Calculated properties

According to r2SCAN with HSE06 band edges, Sb on Ge(110) has an electron barrier of 0.51 eV and a hole barrier of 0.14 eV.
At the r²SCAN level, Pt₅AlSi (P4/mmm) shows a states at the Fermi level of 0.43 per eV per atom.
According to r²SCAN, NbFeNiAl (F4̄3m) has a unscreened plasma energy of free electrons of 1.75 eV, a lowest plasmon of 16.53 eV, an interband onset of 0.43 eV, a sunlight absorbed by an opaque piece of 45 %, a daylight through a 10 nm film of 18 % and a mean interband ε2 from 800 to 2500 nm of 26.
At the r²SCAN level, CaV₂Ga₄ (I4/mmm) shows a mean Bader charge (Ca) of 1.31 e, a mean Bader charge (V) of 0.66 e and a mean Bader charge (Ga) of -0.66 e.
According to r2SCAN+SOC, holes in CaZrO3 (R3c) has a highest power factor over relaxation time (300 K) of 31 ×10¹⁰ W/(m K² s), a highest power factor over relaxation time (600 K) of 35 ×10¹⁰ W/(m K² s) and a highest power factor over relaxation time (900 K) of 37 ×10¹⁰ W/(m K² s).
At the r2SCAN+rVV10 level, neptunium-237 Mössbauer spectra of Cs₂PbNp₃S₈ (R3m) shows an isomer shift against NpAl2 (Np) of -3 mm/s.
At the r²SCAN level, KBa₃Cu₈S₈ (C2/m) shows a bulk modulus of 67 GPa.
According to r²SCAN, La₂Rh₄PtSn₃ (P4̄m2) has an interband ε2 (0.5 eV) of 70, an interband ε2 (0.75 eV) of 38, an interband ε2 (1 eV) of 37, an interband ε2 (1.25 eV) of 30, an interband ε2 (1.5 eV) of 25 and an interband ε2 (2 eV) of 17.